formula  space group  theory  remark  result
HfZrCoSi2  I-4m2  N12  another spin order may be lower  magnetic moment 0.90 μB/formula unit
BiScS2  C2/c  r2SCAN+rVV10  -  net magnetic moment 0.00 μB/formula unit
HfTa7Fe10Sb8  R3m  r²SCAN  -  magnetic moment 4.71 μB/formula unit
W2Co2Ni3  Cmmm  r2SCAN+rVV10  another spin order may be lower  net moment 5.42 μB/formula unit
Mn22GaC6  P-1  r²SCAN  -  net magnetic moment 0.00 μB per formula unit
scheelite-type lutetium(III) phosphate  -  r²SCAN  -  net moment per formula unit 0.00 μB
Ag8CrV7F48  C2/m  r²SCAN  the magnetic order is undecided  magnetic moment per formula unit 1.00 μB
CsHg  P-1  r2SCAN+rVV10  -  magnetic moment 0.00 μB per formula unit
Mn2Hg2SeTe3  P3m1  GGA-PBEsol  another spin order may be lower  net magnetic moment 9.86 μB per formula unit
Rb3TlF6  Fm-3m  r²SCAN  -  total spin moment 0.00 μB/formula unit
UTa3WC5  R3m  r²SCAN  the magnetic order is undecided  total spin moment per formula unit 0.00 μB
RbPrSe2  R-3m  HSE  other calculations of this phase find no net moment  magnetic moment 2.0 μB/formula unit